Computed values

When La₃PN₅ (No. 140) is calculated with r2SCAN meta-GGA, the 5d-projected local density of states at the Fermi level per eV per lanthanum atom is 0.083, the 4f-projected local density of states at the Fermi level per eV per lanthanum atom is 0.053, the 3p-projected local density of states at the Fermi level per eV per phosphorus atom is 0.003 and the 2p-projected local density of states at the Fermi level per eV per nitrogen atom is 0.47.
When Sc₂Pd₂Sn (No. 166) is calculated with r2SCAN meta-GGA, the 3d-projected local density of states at the Fermi level per eV per scandium atom is 0.36, the 4d-projected local density of states at the Fermi level per eV per palladium atom is 0.051, the 5s-projected local density of states at the Fermi level per eV per tin atom is 0.004 and the 5p-projected local density of states at the Fermi level per eV per tin atom is 0.080.